{"formula": "BaCrF5", "sg": "P212121", "xc": "HSE06", "electronic permittivity": 2.42, "refractive index": 1.56, "birefringence": 0.029, "reflectance below the gap": 0.047, "electronic polarisability [Å³ per formula unit]": 7.51}
{"formula": "CaFeF5", "sg": "P21/c", "xc": "r2SCAN+U", "mean phonon frequency (Ca) [cm-1]": 224, "mean phonon frequency (Fe) [cm-1]": 287, "mean phonon frequency (F) [cm-1]": 276}
{"formula": "Co2FePt", "sg": "P4/mmm", "xc": "PBEsol", "remark": "without LO-TO splitting", "highest zone-center phonon [cm⁻¹]": 247}
{"formula": "Ca4Nb2O9", "sg": "P21/c", "case": "hole carriers", "xc": "r2SCAN + SOC", "remark": "The holes are so heavy that they may hop rather than move in bands, which the calculation assumes", "Seebeck coefficient at 300 K (doping 1e+18 per cm³) [μV/K]": 745, "Seebeck coefficient at 300 K (doping 1e+19 per cm³) [μV/K]": 547, "Seebeck coefficient at 300 K (doping 1e+20 per cm³) [μV/K]": 349, "Seebeck coefficient at 300 K (doping 1e+21 per cm³) [μV/K]": 154}
{"formula": "SrSbAsO6", "sg": "P312", "case": "at 300 K", "xc": "r2SCAN", "median free path (heat carriers) [nm]": 34, "median speed (heat carriers) [km/s]": 3.1, "median lifetime (heat carriers) [ps]": 12}
{"formula": "AlAu2Zn2", "sg": "Cmc21", "xc": "r2SCAN", "interband ε2 (0.5 eV)": 117, "interband ε2 (0.75 eV)": 82, "interband ε2 (1 eV)": 51, "interband ε2 (1.25 eV)": 32, "interband ε2 (1.5 eV)": 22, "interband ε2 (2 eV)": 18}
{"formula": "GaGePt4Sc2", "sg": "Amm2", "xc": "r2SCAN", "permittivity at 633 nm (ε1)": 7.0, "permittivity at 633 nm (ε2)": 21}
{"formula": "Au2CaO4", "sg": "I41/a", "xc": "r2SCAN", "formation energy [eV per atom]": -1.2}
{"formula": "Cs4Sb2Zn", "sg": "R-3m", "xc": "HSE06", "volume [Å³ per atom]": 54}
{"formula": "AlPSi", "sg": "R3m", "xc": "r2SCAN", "energy above hull [meV/atom]": 61, "cohesive energy [eV/atom]": 4.32, "density [g/cm³]": 2.32}
{"formula": "Al2Ir2MgNiZr3", "sg": "Amm2", "xc": "r2SCAN", "states at the Fermi level per eV per atom of its element (Zr 4d)": 0.72, "states at the Fermi level per eV per atom of its element (Ni 3d)": 0.40, "states at the Fermi level per eV per atom of its element (Ir 5d)": 0.36, "states at the Fermi level per eV per atom of its element (Al 3p)": 0.43}
{"formula": "BiPdSe", "sg": "P213", "xc": "N12-SX", "calculated band gap [eV]": 0.0, "measured": "band gap 0 eV (a metal, no gap)"}
{"formula": "B2Fe3Sc", "sg": "P6/mmm", "xc": "r2SCAN", "shear modulus [GPa]": 94.7, "Young's modulus [GPa]": 245, "Poisson ratio": 0.29, "density [g/cm³]": 6.06, "hydrostatic bulk modulus [GPa]": 196, "universal anisotropy index": 1.2}
{"formula": "In2AlGaB2N6", "sg": "P1", "xc": "HISS+SOC", "calculated band gap [eV]": 3.5}
{"formula": "barium hexafluorotitanate (BaTiF6)", "sg": "R-3m", "case": "Y on the Ba site", "xc": "HSE06", "remark": "further charges may be stable", "transition level above valence band (+1/0) [eV]": 5.35, "transition level below conduction band (+1/0) [eV]": 1.36}
{"formula": "CdCsSe3Y", "sg": "Cmcm", "xc": "r2SCAN+rVV10", "electron density of states mass [m_e]": 0.92, "effective density of conduction states at 300 K [per cm³]": 2.2e+19, "distance to the next conduction band [eV]": 0.11, "hole mass [m_e]": 0.81, "hole density of states mass [m_e]": 1.2, "effective density of valence states at 300 K [per cm³]": 3.2e+19}
{"formula": "As2Cs3O8Sc", "sg": "P-3m1", "xc": "r2SCAN", "energy above hull [meV/atom]": 0.0, "cohesive energy [eV/atom]": 4.63, "density [g/cm³]": 4.78}
{"formula": "BeP4Si2Zn", "sg": "Pc", "xc": "HSE06", "formation energy [eV per atom]": -0.4}
{"formula": "Hf2Mg2Sc3", "sg": "Cmmm", "xc": "r2SCAN", "interband ε2 (0.5 eV)": 58, "interband ε2 (0.75 eV)": 41, "interband ε2 (1 eV)": 35, "interband ε2 (1.25 eV)": 30, "interband ε2 (1.5 eV)": 24, "interband ε2 (2 eV)": 21}
{"formula": "Ca2Sb", "sg": "I4/mmm", "case": "at 300 K", "xc": "r2SCAN+rVV10", "median free path (heat carriers) [nm]": 20, "median speed (heat carriers) [km/s]": 2.5, "median lifetime (heat carriers) [ps]": 8.3}
{"formula": "BeH6Rb2Sr", "sg": "P21/m", "xc": "r2SCAN", "formation energy [eV per atom]": -0.4}
{"formula": "scandium oxyfluoride (ScOF)", "sg": "P21/m", "xc": "r2SCAN, from the elastic constants", "longitudinal sound speed of a polycrystal [km/s]": 7.62, "shear sound speed of a polycrystal [km/s]": 4.09, "Debye temperature from the elastic constants [K]": 595}
{"formula": "Hf2N4Y3", "sg": "C2/m", "xc": "r2SCAN", "formation energy [eV per atom]": -1.7}
{"formula": "Ca2V3O8", "sg": "P63", "xc": "r2SCAN+U", "volume [Å³ per atom]": 12}